{"compound": "InGa2Sn2", "space_group": "P4/mbm", "method": "DFT (r2SCAN)", "imaginary part of the interband dielectric function at 3 eV": 7.3, "imaginary part of the interband dielectric function at 5 eV": 1.5}
{"compound": "Zr4NbAu3", "space_group": "P4/mmm", "method": "DFT (r2SCAN)", "imaginary part of the interband dielectric function at 3 eV": 11, "imaginary part of the interband dielectric function at 5 eV": 9.5}
{"compound": "ScHf2Rh2", "space_group": "Cmcm", "method": "DFT (r2SCAN)", "imaginary part of the interband dielectric function at 0.5 eV": 79, "imaginary part of the interband dielectric function at 0.75 eV": 59, "imaginary part of the interband dielectric function at 1 eV": 45, "imaginary part of the interband dielectric function at 1.25 eV": 33, "imaginary part of the interband dielectric function at 1.5 eV": 23, "imaginary part of the interband dielectric function at 2 eV": 15}
{"compound": "Ca5Zn3", "space_group": "P4/mmm", "method": "DFT (r2SCAN)", "imaginary part of the interband dielectric function at 0.5 eV": 49, "imaginary part of the interband dielectric function at 0.75 eV": 33, "imaginary part of the interband dielectric function at 1 eV": 18, "imaginary part of the interband dielectric function at 1.25 eV": 13, "imaginary part of the interband dielectric function at 1.5 eV": 13, "imaginary part of the interband dielectric function at 2 eV": 4.6}
{"compound": "Y6SbAs3P2", "space_group": "C2/m", "method": "DFT (r2SCAN)", "imaginary part of the interband dielectric function at 0.5 eV": 2.6, "imaginary part of the interband dielectric function at 0.75 eV": 1.4, "imaginary part of the interband dielectric function at 1 eV": 6.6, "imaginary part of the interband dielectric function at 1.25 eV": 11, "imaginary part of the interband dielectric function at 1.5 eV": 12, "imaginary part of the interband dielectric function at 2 eV": 10}
{"compound": "Ni2Au2In", "space_group": "Imma", "method": "DFT (r2SCAN)", "imaginary part of the interband dielectric function at 0.5 eV": 58, "imaginary part of the interband dielectric function at 0.75 eV": 37, "imaginary part of the interband dielectric function at 1 eV": 36, "imaginary part of the interband dielectric function at 1.25 eV": 25, "imaginary part of the interband dielectric function at 1.5 eV": 20, "imaginary part of the interband dielectric function at 2 eV": 16}
{"compound": "Zr2PdCu2", "space_group": "P4/mbm", "method": "DFT (r2SCAN)", "imaginary part of the interband dielectric function at 3 eV": 17, "imaginary part of the interband dielectric function at 5 eV": 9.0}
{"compound": "La2AgAu3In4", "space_group": "P-4m2", "method": "DFT (r2SCAN)", "imaginary part of the interband dielectric function at 0.5 eV": 56, "imaginary part of the interband dielectric function at 0.75 eV": 33, "imaginary part of the interband dielectric function at 1 eV": 22, "imaginary part of the interband dielectric function at 1.25 eV": 17, "imaginary part of the interband dielectric function at 1.5 eV": 20, "imaginary part of the interband dielectric function at 2 eV": 14}
{"compound": "YSc3Al4", "space_group": "Pmma", "method": "DFT (r2SCAN)", "imaginary part of the interband dielectric function at 3 eV": 15, "imaginary part of the interband dielectric function at 5 eV": 6.9}
{"compound": "Pd8Ga2S", "space_group": "C2/m", "method": "DFT (r2SCAN)", "imaginary part of the interband dielectric function at 0.5 eV": 64, "imaginary part of the interband dielectric function at 0.75 eV": 43, "imaginary part of the interband dielectric function at 1 eV": 30, "imaginary part of the interband dielectric function at 1.25 eV": 25, "imaginary part of the interband dielectric function at 1.5 eV": 24, "imaginary part of the interband dielectric function at 2 eV": 19}
{"compound": "NiPtSi", "space_group": "Pnma", "method": "DFT (r2SCAN)", "imaginary part of the interband dielectric function at 3 eV": 9.8, "imaginary part of the interband dielectric function at 5 eV": 7.5}
{"compound": "CaAu7Zn5", "space_group": "Imm2", "method": "DFT (r2SCAN)", "imaginary part of the interband dielectric function at 0.5 eV": 110, "imaginary part of the interband dielectric function at 0.75 eV": 69, "imaginary part of the interband dielectric function at 1 eV": 59, "imaginary part of the interband dielectric function at 1.25 eV": 39, "imaginary part of the interband dielectric function at 1.5 eV": 28, "imaginary part of the interband dielectric function at 2 eV": 16}